Calculated properties

Compound	Symmetry	Case	Method	Result
A-type La$_{2}$O$_{3}$	-	carbon substituting for oxygen	DFT-r2SCAN	metastable (+/0) charge transition level above the VBM 2.09 eV
Ba$_{2}$SiSe$_{4}$	P2$_{1}$/m	at a temperature of 600 K	r2SCAN+rVV10	frequency below which phonons contribute 50% of κ$_{L}$ 29 cm-1; frequency below which phonons contribute 90% of κ$_{L}$ 109 cm-1
TlPO3	P21/c	holes	HSE06 + SOC	maximum power factor divided by relaxation time at 300 K 17 ×10¹⁰ W/(m K² s); maximum power factor divided by relaxation time at 600 K 27 ×10¹⁰ W/(m K² s); maximum power factor divided by relaxation time at 900 K 30 ×10¹⁰ W/(m K² s)
HfN(100) on Mo(100)	-	-	r2SCAN+rVV10	interfacial work of separation 5.98 J m⁻²; shortest distance across the interface 2.21 Å; contact potential difference (CPD) -1.69 eV
Pt$_{7}$Cu	Fm$\bar{3}$m	neutral platinum vacancy defect, Wyckoff position 4a at (0, 0, 0), Pt-rich limit	DFT-r2SCAN	E$_{f}$ (unrelaxed) 1.31 eV; change in total magnetic moment 0.0 μ_B
Rh$_{6}$Ir$_{2}$Zn	C2/m	-	DFT-r2SCAN	DOS at the Fermi level (SOC included) 1.16 per eV per atom; binding energy per atom relative to free atoms (SOC included) 5.16 eV/atom
GdNb15C16	Im-3m	-	DFT-r2SCAN	V/N 11.5 A^3/atom
CaNiMoO(PO$_{4}$)$_{2}$	Pnma	-	DFT-HSE06	calculated minimum vertical gap between the valence and conduction bands 2.10 eV